Calculated properties

According to r²SCAN, Hf2Fe (I4/mcm) has an electronic density of states at the Fermi level N(E<sub>F</sub>) of 0.84 per eV per atom.

At the r2SCAN+U level, monoclinic WO<sub>2</sub>F (C2/c) shows an electron effective mass m* of 0.48 m0.

At the PBEsol+DMFT at 600 K level, fresnoite-type V<sub>3</sub>K<sub>2</sub>O<sub>8</sub> shows a magnetic-ion PDOS normalized to the total DOS at the poorer DMFT gap edge (0 when the gap is absent or determined by a wide band) of 16 %.

At the r2SCAN with HSE06 band edges level, NiSi<sub>2</sub> on a BP(110) substrate (remark: this method failed a lab check: a barrier's change between two contacts on one III–V crystal; this method failed a lab check: a barrier's change between two nitrides or other such compounds on Si or Ge) shows a φ<sub>Bn</sub> of 1.07 eV and a φ<sub>Bp</sub> of 0.87 eV.

According to r²SCAN, tetragonal Zn<sub>2</sub>AgV (P4/mmm) has an electronic density of states at the Fermi level N(E<sub>F</sub>) of 0.32 per eV per atom.

At the r2SCAN+rVV10 level, amorphous Si78Mg22 oxynitride with 78% N (remark: a learned potential made the glass) shows a mass density (ρ) of 2.96 g/cm³.

According to r²SCAN, monoclinic CdPd<sub>16</sub>Si<sub>15</sub> (Cm) has an elastic shear modulus of 60 GPa and an E of 160 GPa.

At the GW (G₀W₀@r2SCAN) level, Pb3ZrTi2O9 (Pmm2) shows a theoretical minimum direct band gap of 4.02 eV, a quasi-particle pole strength at the valence band top of 0.77, a theoretical energy gap including spin-orbit interaction of 3.70 eV and a theoretical SOC-corrected minimum direct gap of 3.99 eV.

At the r²SCAN level, HfRhGe (Pnma) shows a theoretical energy gap of 0.0 eV.

According to r2SCAN+rVV10, triclinic AgRb<sub>2</sub>PS<sub>4</sub> (P-1) has an elastic shear modulus of 10.0 GPa, an E of 26.0 GPa, a transverse contraction ratio of 0.31, a calculated density of 3.41 g/cm³, a bulk modulus under hydrostatic loading of 21.6 GPa and an A<sub>U</sub> of 1.5.

According to MACE-MPA-0 (machine-learned potential), monoclinic GaZnAgSe<sub>3</sub> (Cm) has a ΔE<sub>f</sub> of -0.5 eV per atom.

According to r2SCAN+rVV10, monoclinic PuCuCl<sub>4</sub> (C2/c) has a theoretical energy gap of 0.9 eV.